Calculated properties

Within HSE06, CaTi₂F₁₀ [C2, #5] is found to have a computed smallest direct band-gap energy Eg,dir of 6.57 eV and a computed band gap including spin-orbit coupling of 6.54 eV. Cd vacancy in Cd2TeSe [I-42d] was studied in r²SCAN+rVV10 with HSE06 band edges, where its ε(2+/0) − Ev equals 0.18 eV, its Ec − ε(2+/0) equals 1.29 eV, its ε(0/-) − Ev equals 0.62 eV, its Ec − ε(0/-) equals 0.85 eV, its ε(-/2-) − Ev equals 0.65 eV and its Ec − ε(-/2-) equals 0.82 eV. Na₄BaCl₆ [Cmcm, #63] was studied in r²SCAN+SOC, where its magnitude of the valence-band spin splitting equals 0.00 meV, its spin-splitting coefficient αVB equals 0.00 eV Å, its conduction-band spin splitting equals 0.00 meV and its conduction-band spin-splitting coefficient α equals 0.00 eV Å. Sr7Al2Ti4V2As2O17 [I4/mmm] was studied in r²SCAN, where its shear modulus G equals 96 GPa and its elastic modulus equals 233 GPa. Within r²SCAN, Cu₂AuGa [P4/mmm, #123] is found to have an absolute value of the nuclear quadrupole coupling constant of gallium of 1.00 MHz and a highest nuclear quadrupole resonance frequency of gallium of 0.502 MHz. Within r²SCAN+rVV10, LiPaUSe4 [Imma] is found to have an average partial charge on lithium by Bader partitioning of 0.90 e, an average partial charge on protactinium by Bader partitioning of 2.09 e, an average partial charge on uranium by Bader partitioning of 1.86 e and an average partial charge on selenium by Bader partitioning of -1.21 e. Within DD-PBE0, SrPtO₃ [P6₃mc, #186] is found to have a computed E_gap of 4.32 eV. NaAu₃HfTe₄ [P4̄3m, #215] was studied in r²SCAN+rVV10, where its conduction-band density-of-states effective mass equals 0.15 m_e, its NC (300 K) equals 1.5e+18 per cm³, its E_CB2 − E_CB1 equals 1.01 eV, its hole mass equals 0.49 m_e, its m*_DOS,h equals 1.0 m_e and its Nv at room temperature equals 2.6e+19 per cm³.